We ran HSE06 hybrid DFT on CsSnBiBr<sub>6</sub> in P312, no. 149 and found that its unit cell volume (9 atoms) is 405.9 Å³. When Hf<sub>2</sub>SnSSe<sub>5</sub> in P3m1, no. 156 is calculated with HSE06+D3, the unit cell volume (9 atoms) is 229.5 Å³ and the volume per atom is 25.49 Å³. When GdNi2Ge2 in I4/mmm is calculated with DFT (PBE), the cell volume V (10 atoms) is 165.2 Å³. We ran SevenNet-0 (machine-learned potential) on CaZnO<sub>2</sub> in I4<sub>1</sub>/amd, no. 141 and found that its conventional cell volume is 194.5 Å³, its number of formula units Z is 4 and its volume per atom is 12.15 Å³. When GeBi<sub>3</sub>SbTe<sub>7</sub> in P3m1, no. 156 is calculated with r2SCAN+rVV10, the cell volume is 397.9 Å³ and the number of atoms in the cell is 12. When cubic perovskite SrHfO<sub>3</sub> is calculated with PET-MAD-S 1.6 (machine-learned potential), the unit cell volume (Z = 1) is 69.70 Å³ and the volume per atom is 13.94 Å³. We ran DFT (PBEsol) on Ta<sub>3</sub>V in Fm-3m, no. 225 and found that its conventional cell volume is 265.4 Å³ and its number of atoms in the cell is 16. We ran PET-OMat-S+D3(BJ) (machine-learned potential) on CsKSn2Cl6 in P4/mmm and found that its volume of the conventional unit cell is 340.0 Å³, its number of atoms in the cell is 10 and its volume per atom is 34.00 Å³. We ran r2SCAN meta-GGA on BaRu<sub>2</sub>As<sub>2</sub> in Fddd, no. 70 and found that its unit-cell volume is 855.2 Å³, its number of atoms in the cell is 40 and its volume per atom is 21.38 Å³. When Mg2Zn3Ge4As9 in C2 is calculated with r2SCAN meta-GGA, the volume of the conventional unit cell (36 atoms) is 842.8 Å³ and the volume per atom is 23.41 Å³. We ran r2SCAN meta-GGA on Sc<sub>2</sub>Ru<sub>3</sub>Pd<sub>3</sub>C<sub>2</sub> in P-4m2, no. 115 and found that its volume of the unit cell (Z = 1) is 138.3 Å³ and its volume per atom is 13.83 Å³. When HgIn<sub>2</sub>S<sub>4</sub> in P-42m, no. 111 is calculated with PET-OMAD-S+D3(BJ) (machine-learned potential), the unit cell volume is 168.4 Å³ and the number of formula units Z is 1.